* Y3Ir3Zn [Cmcm]: DFT (r2SCAN) calculated band gap 0.0 eV
* Zr2CoBi [P2_1/m, #11]: DFT (r2SCAN) elastic constant (C44) 77.0 GPa, elastic constant (C55) 55.9 GPa, elastic constant (C66) 60.6 GPa, elastic constant (C15) -21.7 GPa, elastic constant (C25) 6.6 GPa, elastic constant (C35) -6.9 GPa
* GdSc4 [I4/mmm, #139]: hybrid DFT (HSE06) (remark: doubtful) volume 27 Å³ per atom
* Cr3GaN [P-4m2], neutral N vacancy, N-rich: DFT (r2SCAN) unrelaxed formation energy 2.61 eV, change of net moment 0.0 μB
* Sr3Ag9In2 [Immm]: DFT (r2SCAN) width of hyperbolic range 0.00 eV, mean interband ε2 from 800 to 2500 nm 48
* Sr2GeSiN4 [I-4, #82]: DFT (r2SCAN) calculated smallest direct gap 4.074 eV
* V2O5 [P4/n, #85]: DFT (r2SCAN) Fröhlich coupling α of the electrons 2.75, binding of the electrons' large polaron 224.6 meV, mass of the electrons' large polaron 3.799 mₑ, Fröhlich coupling α of the holes 4.39, binding of the holes' large polaron 376.5 meV, mass of the holes' large polaron 15.266 mₑ
* VOF [C2, #5]: r2SCAN+U volume 11 Å³ per atom
* Y3Ru2Sn3 [C2/m, #12]: DFT (r2SCAN) states at Fermi level with spin-orbit coupling 0.50 per eV per atom
* LaMnN2 [Pmmn, #59]: hybrid DFT (HSE06) electronic permittivity 9.65, refractive index 3.11, birefringence 0.164, reflectance below the gap 0.263, electronic polarisability 9.52 Å³ per formula unit
* LaAc3N4 [Cmmm, #65]: hybrid DFT (HSE06) calculated least direct gap 0.53 eV, calculated band gap with spin-orbit coupling 0.17 eV, calculated least direct gap with spin-orbit coupling 0.17 eV
* NbS3-I [P-1], at 600 K: r2SCAN+rVV10 lattice thermal conductivity 5.6 W/(m K), isotopically pure lattice thermal conductivity 5.6 W/(m K), lattice thermal conductivity in 100 nm grains 3.9 W/(m K), lattice thermal diffusivity 2.7 mm²/s, isochoric heat capacity 2.07 MJ/(m³ K), heat capacity weighted anharmonic linewidth percent of frequency 2.1